Computed values

r2SCAN+rVV10 and r2SCAN predicts that PSSb [P1] has an electron Frohlich coupling of 0.296, an electron polaron binding of 8.0 meV, an electron polaron mass of 0.36 m_e, a hole Frohlich coupling of 0.294, a hole polaron binding of 8.0 meV and a hole polaron mass of 0.44 m_e.
r2SCAN gives Cs2MgH4 (cesium magnesium hydride) [I4/mmm] an electron Frohlich coupling of 1.49, an electron polaron binding of 151 meV, an electron polaron mass of 0.60 m_e, a hole Frohlich coupling of 2.51 and a hole polaron binding of 257 meV.
r2SCAN gives Ca2BiSbO6 [R-3] an electron Frohlich coupling of 2.14, an electron polaron binding of 134 meV, an electron polaron mass of 0.92 m_e, a hole Frohlich coupling of 4.34, a hole polaron binding of 280 meV and a mean longitudinal polar phonon of 61 meV.
r2SCAN gives AgBiS2 (silver bismuth sulfide) [R-3m] an electron Frohlich coupling of 0.749, an electron polaron binding of 19 meV, an electron polaron mass of 0.32 m_e, a hole Frohlich coupling of 0.801, a hole polaron binding of 21 meV and a hole polaron mass of 0.36 m_e.
r2SCAN gives Ag3(NO3)2(N3) [Cmc21] an electron Frohlich coupling of 6.19 and a mean longitudinal polar phonon of 22 meV.
r2SCAN gives GeKNO [Pca2_1] an electron Frohlich coupling of 1.72, an electron polaron binding of 94 meV, an electron polaron mass of 0.50 m_e, a hole Frohlich coupling of 5.21, a hole polaron binding of 299 meV and a hole polaron mass of 15 m_e.
r2SCAN predicts that CaB2S4 [Cccm] has an electron Frohlich coupling of 1.29, an electron polaron binding of 52 meV, an electron polaron mass of 0.75 m_e and a mean longitudinal polar phonon of 40 meV.
r2SCAN predicts that GaAlF6 [R-3] has an electron Frohlich coupling of 3.26, an electron polaron binding of 233 meV, an electron polaron mass of 1.2 m_e, a hole Frohlich coupling of 12.7 and a mean longitudinal polar phonon of 68 meV.
r2SCAN gives Cu3VSe4 (copper vanadium selenide) [P-43m] an electron Frohlich coupling of 0.206, an electron polaron binding of 5.1 meV, an electron polaron mass of 1.7 m_e, a hole Frohlich coupling of 0.133, a hole polaron binding of 3.3 meV and a hole polaron mass of 0.74 m_e.
r2SCAN+rVV10 and r2SCAN predicts that vacancy-ordered double perovskite Br6Cs2Pt [Fm-3m] has an electron Frohlich coupling of 2.18, an electron polaron binding of 24 meV, an electron polaron mass of 0.81 m_e, a hole Frohlich coupling of 3.89, a hole polaron binding of 44 meV and a hole polaron mass of 4.2 m_e.
r2SCAN predicts that BLa3O9W [P6_3] has an electron Frohlich coupling of 6.32 and a mean longitudinal polar phonon of 59 meV.
r2SCAN predicts that Ag2BaF8Ge [P2/m] has an electron Frohlich coupling of 4.56, an electron polaron binding of 155 meV, an electron polaron mass of 1.7 m_e, a hole Frohlich coupling of 17.4 and a mean longitudinal polar phonon of 32 meV.
r2SCAN predicts that Na3P3O6N3H3·H2O [C2] has an electron Frohlich coupling of 3.07, an electron polaron binding of 165 meV, an electron polaron mass of 1.0 m_e and a mean longitudinal polar phonon of 51 meV.
r2SCAN gives Zr2TiNi4Sb4 (zirconium titanium nickel antimonide) [I-42m] an electron Frohlich coupling of 0.221, an electron polaron binding of 7.1 meV, an electron polaron mass of 1.1 m_e, a hole Frohlich coupling of 0.194, a hole polaron binding of 6.2 meV and a hole polaron mass of 0.72 m_e.
r2SCAN gives Hf2Ni2AlBi [I-42d] an electron Frohlich coupling of 0.182, an electron polaron binding of 5.4 meV, an electron polaron mass of 0.57 m_e, a hole Frohlich coupling of 0.292, a hole polaron binding of 8.7 meV and a mean longitudinal polar phonon of 30 meV.
r2SCAN gives ZnO2 [Pa-3] an electron Frohlich coupling of 3.51, an electron polaron binding of 196 meV, an electron polaron mass of 4.4 m_e, a hole Frohlich coupling of 3.06, a hole polaron binding of 169 meV and a hole polaron mass of 2.5 m_e.